Simulation summary

tetragonal ClNTh in P4/nmm (temperature: 300) was studied in self-consistent phonons (a learned potential corrected by r2SCAN, on DFT's structure as the potential relaxed it when warm), where its vibrational contribution to the free energy at 300 K by SCPH with an interatomic potential corrected to the r2SCAN level equals 2.8 meV/atom, its lattice vibrational entropy at T = 300 K (SCPH, ML force field corrected to r2SCAN) equals 84.6 J/(mol K), its dynamical stabilization temperature (SCPH, r2SCAN-corrected potential) equals 0.0 K and its anharmonicity score at 300 K for classical nuclei from SCPH with an r²SCAN-corrected ML potential equals 0.17.
Within self-consistent phonons (a learned potential corrected by r2SCAN+rVV10, on DFT's structure as the potential relaxed it when warm), Tl₂ReTcS₄ in P1, triclinic (temperature: 300) is found to have a vibrational contribution to the free energy at 300 K by SCPH with an interatomic potential corrected to the r2SCAN level of -24.0 meV/atom, a lattice vibrational entropy at T = 300 K (SCPH, ML force field corrected to r2SCAN) of 282.4 J/(mol K) and an anharmonicity score at 300 K for classical nuclei from SCPH with an r²SCAN-corrected ML potential of 0.18.
rhombohedral NaRhS$_2$ in R$\bar{3}$m (temperature: 300) was studied in self-consistent phonons (a learned potential corrected by r2SCAN, on DFT's structure as the potential relaxed it when warm), where its vibrational contribution to the free energy at 300 K by SCPH with an interatomic potential corrected to the r2SCAN level equals 3.4 meV/atom, its lattice vibrational entropy at T = 300 K (SCPH, ML force field corrected to r2SCAN) equals 104.8 J/(mol K), its dynamical stabilization temperature (SCPH, r2SCAN-corrected potential) equals 0.0 K and its anharmonicity score at 300 K for classical nuclei from SCPH with an r²SCAN-corrected ML potential equals 0.19.